Calculated properties

When Ti3Cu4 (I4/mmm) is calculated with PBEsol+DMFT, the highest long-lived on-site d-electron moment in the paramagnetic (PM) phase is 0.376 Bohr magnetons, the largest instantaneous d-shell moment m$_{inst}$ is 1.699 Bohr magnetons and the m*/m$_{band}$ is 1.336.

We ran PBEsol+DMFT on a (001)-oriented surface of Fe$_{5}$Al$_{6}$ (Immm, #71) (11.8 Å film) and found that its highest long-lived on-site d-electron moment in the paramagnetic (PM) phase is 1.836 Bohr magnetons and its largest instantaneous d-shell moment m$_{inst}$ is 2.255 Bohr magnetons.

When WRhO4 (Cmmm) is calculated with PBEsol+DMFT, the highest long-lived on-site d-electron moment in the paramagnetic (PM) phase is 0.033 Bohr magnetons, the largest instantaneous d-shell moment m$_{inst}$ is 1.072 Bohr magnetons and the m*/m$_{band}$ is 1.025.

We ran PBEsol+DMFT on Ti$_{2}$NiAl$_{3}$ (R-3m, #166) and found that its highest long-lived on-site d-electron moment in the paramagnetic (PM) phase is 0.391 Bohr magnetons, its largest instantaneous d-shell moment m$_{inst}$ is 1.675 Bohr magnetons and its m*/m$_{band}$ is 1.312.

We ran PBEsol+DMFT on D022 vanadium trialuminide (-1% biaxial strain in the (110) plane) and found that its highest long-lived on-site d-electron moment in the paramagnetic (PM) phase is 0.146 Bohr magnetons, its largest instantaneous d-shell moment m$_{inst}$ is 1.835 Bohr magnetons and its m*/m$_{band}$ is 1.246.

When Hf substituting for Ti in ZrTiTa2N4 (Pmm2) (1 in 4) is calculated with PBEsol+DMFT, the highest long-lived on-site d-electron moment in the paramagnetic (PM) phase is 0.126 Bohr magnetons and the largest instantaneous d-shell moment m$_{inst}$ is 1.444 Bohr magnetons.

We ran PBEsol+DMFT on TiW$_{2}$N$_{3}$ (Cm, #8) and found that its highest long-lived on-site d-electron moment in the paramagnetic (PM) phase is 0.005 Bohr magnetons, its largest instantaneous d-shell moment m$_{inst}$ is 1.438 Bohr magnetons and its m*/m$_{band}$ is 1.033.

When CoNiAg (P3m1, #156) (on the lattice of CoNiCu) is calculated with PBEsol+DMFT, the highest long-lived on-site d-electron moment in the paramagnetic (PM) phase is 0.813 Bohr magnetons, the largest instantaneous d-shell moment m$_{inst}$ is 1.582 Bohr magnetons and the m*/m$_{band}$ is 2.165.

We ran PBEsol+DMFT on a neutral Sb vacancy (site 1 of 3) in MgLa2Ni3Sb4 (P-4m2) (30-atom cell) and found that its highest long-lived on-site d-electron moment in the paramagnetic (PM) phase is 0.090 Bohr magnetons and its largest instantaneous d-shell moment m$_{inst}$ is 0.948 Bohr magnetons.

We ran PBEsol+DMFT on CaPtNiSi$_{2}$ (I-4m2, #119) and found that its highest long-lived on-site d-electron moment in the paramagnetic (PM) phase is 0.086 Bohr magnetons, its largest instantaneous d-shell moment m$_{inst}$ is 0.979 Bohr magnetons and its m*/m$_{band}$ is 1.130.

We ran PBEsol+DMFT on WMn$_{2}$GaB$_{4}$ (Pmmm, #47) and found that its highest long-lived on-site d-electron moment in the paramagnetic (PM) phase is 1.059 Bohr magnetons, its largest instantaneous d-shell moment m$_{inst}$ is 2.143 Bohr magnetons and its m*/m$_{band}$ is 2.554.

We ran PBEsol+DMFT on Mn7Ni (Pmmm) (+1.5% biaxial strain in the (001) plane) and found that its highest long-lived on-site d-electron moment in the paramagnetic (PM) phase is 0.926 Bohr magnetons, its largest instantaneous d-shell moment m$_{inst}$ is 2.259 Bohr magnetons and its m*/m$_{band}$ is 2.024.

When Zr2Ti3CrN6 (P-1) is calculated with PBEsol+DMFT, the highest long-lived on-site d-electron moment in the paramagnetic (PM) phase is 2.098 Bohr magnetons and the largest instantaneous d-shell moment m$_{inst}$ is 2.566 Bohr magnetons.

When CrRh$_{4}$CuGa$_{2}$ (P4/mmm, #123) (at 5 GPa) is calculated with PBEsol+DMFT, the highest long-lived on-site d-electron moment in the paramagnetic (PM) phase is 2.929 Bohr magnetons and the largest instantaneous d-shell moment m$_{inst}$ is 3.266 Bohr magnetons.

We ran PBEsol+DMFT on Ir substituting for Ru in Ru2FeAl (R-3m) (1 in 16) and found that its highest long-lived on-site d-electron moment in the paramagnetic (PM) phase is 2.564 Bohr magnetons and its largest instantaneous d-shell moment m$_{inst}$ is 2.807 Bohr magnetons.

When Rb$_{2}$AgNiF$_{6}$ (Fm-3m, #225) is calculated with PBEsol+DMFT, the highest long-lived on-site d-electron moment in the paramagnetic (PM) phase is 1.774 Bohr magnetons and the largest instantaneous d-shell moment m$_{inst}$ is 1.867 Bohr magnetons.

When Zr$_{4}$CrN$_{5}$ (R-3m, #166) (+3.6% uniaxial strain along [0001]) is calculated with PBEsol+DMFT, the highest long-lived on-site d-electron moment in the paramagnetic (PM) phase is 2.248 Bohr magnetons and the largest instantaneous d-shell moment m$_{inst}$ is 2.649 Bohr magnetons.

When Sc$_{4}$RhCo$_{3}$ (P4/mmm, #123) is calculated with PBEsol+DMFT, the highest long-lived on-site d-electron moment in the paramagnetic (PM) phase is 0.218 Bohr magnetons, the largest instantaneous d-shell moment m$_{inst}$ is 1.419 Bohr magnetons and the m*/m$_{band}$ is 1.463.

We ran PBEsol+DMFT on the point defect $\mathrm{H_{i}}^{0}$ in IrNi$_{2}$Ge (P4/mmm, #123) (32-atom cell) and found that its highest long-lived on-site d-electron moment in the paramagnetic (PM) phase is 0.145 Bohr magnetons and its largest instantaneous d-shell moment m$_{inst}$ is 1.025 Bohr magnetons.

When WMoGe2Si2 (Amm2) is calculated with PBEsol+DMFT, the highest long-lived on-site d-electron moment in the paramagnetic (PM) phase is 0.035 Bohr magnetons, the largest instantaneous d-shell moment m$_{inst}$ is 1.685 Bohr magnetons and the m*/m$_{band}$ is 1.033.

When Mn2CoSi3 (Cmmm) is calculated with PBEsol+DMFT, the highest long-lived on-site d-electron moment in the paramagnetic (PM) phase is 1.419 Bohr magnetons and the largest instantaneous d-shell moment m$_{inst}$ is 2.273 Bohr magnetons.

We ran PBEsol+DMFT on VSiP (P4/nmm) and found that its highest long-lived on-site d-electron moment in the paramagnetic (PM) phase is 0.047 Bohr magnetons, its largest instantaneous d-shell moment m$_{inst}$ is 1.787 Bohr magnetons and its m*/m$_{band}$ is 1.161.

When VCrPt$_{6}$ (P4/mmm, #123) (+0.75% biaxial strain in the (001) plane) is calculated with PBEsol+DMFT, the highest long-lived on-site d-electron moment in the paramagnetic (PM) phase is 3.936 Bohr magnetons and the largest instantaneous d-shell moment m$_{inst}$ is 4.089 Bohr magnetons.

When Pd$_{6}$MnNiS$_{8}$ (P2/m, #10) (-0.5% uniaxial strain along [100]) is calculated with PBEsol+DMFT, the highest long-lived on-site d-electron moment in the paramagnetic (PM) phase is 4.115 Bohr magnetons and the largest instantaneous d-shell moment m$_{inst}$ is 4.209 Bohr magnetons.